Computed values

compound & symmetry & functional & result \\
\hline
CsCd2MnBr8 & P-1 & r2SCAN+U+rVV10 & electron effective mass m_n* (density of states) 4.6 m₀; effective DOS N_c (T = 300 K) 2.5e+20 cm⁻³; ΔE to next CB (same spin) 2.84 eV; m_h 2.6 m₀; density of states effective mass of holes 4.0 m₀; N_V (300 K) 2e+20 cm⁻³ \\
lithium strontium scandium bromide (LiSrScBr6) & No. 163 & r2SCAN+rVV10 & electron effective mass m_n* (density of states) 16 m₀; effective DOS N_c (T = 300 K) 1.6e+21 cm⁻³; energy of the next conduction band above the lowest one 0.00 eV; m_h 3.1 m₀; density of states effective mass of holes 8.7 m₀; N_V (300 K) 6.4e+20 cm⁻³ \\
Cs2ReOCl5 & I4mm & r2SCAN+rVV10 & electron effective mass m_n* (density of states) 7.0 m₀; effective DOS N_c (T = 300 K) 4.6e+20 cm⁻³; energy of the next conduction band above the lowest one 0.00 eV; m_h 3.0 m₀; density of states effective mass of holes 6.4 m₀; N_V (300 K) 4.1e+20 cm⁻³ \\
TiSnSe3 & Pnma & r2SCAN+rVV10 & electron effective mass m_n* (density of states) 2.8 m₀; effective DOS N_c (T = 300 K) 1.2e+20 cm⁻³; energy of the next conduction band above the lowest one 0.00 eV; m_h 0.51 m₀; density of states effective mass of holes 0.89 m₀; N_V (300 K) 2.1e+19 cm⁻³ \\
cesium sodium oxide (CsNaO) & No. 129 & r2SCAN+rVV10 & electron effective mass m_n* (density of states) 0.37 m₀; effective DOS N_c (T = 300 K) 5.6e+18 cm⁻³; energy of the next conduction band above the lowest one 0.16 eV; m_h 4.4 m₀; density of states effective mass of holes 15 m₀; N_V (300 K) 1.4e+21 cm⁻³ \\
FrRb2Sb & Fm-3m & r2SCAN+rVV10 & electron effective mass m_n* (density of states) 0.14 m₀; effective DOS N_c (T = 300 K) 1.3e+18 cm⁻³; energy of the next conduction band above the lowest one 0.91 eV; m_h 1.0 m₀; density of states effective mass of holes 5.5 m₀; N_V (300 K) 3.2e+20 cm⁻³ \\
copper scandium sulfide (CuScS2) & No. 10 & r2SCAN & electron effective mass m_n* (density of states) 0.53 m₀; effective DOS N_c (T = 300 K) 9.8e+18 cm⁻³; energy of the next conduction band above the lowest one 0.44 eV; m_h 0.83 m₀; density of states effective mass of holes 1.2 m₀; N_V (300 K) 3.2e+19 cm⁻³ \\
barium chromium thorium nitride (BaCrThN4) & No. 11 & r2SCAN & electron effective mass m_n* (density of states) 3.3 m₀; effective DOS N_c (T = 300 K) 1.5e+20 cm⁻³; energy of the next conduction band above the lowest one 0.28 eV; m_h 2.1 m₀; density of states effective mass of holes 6.0 m₀; N_V (300 K) 3.7e+20 cm⁻³ \\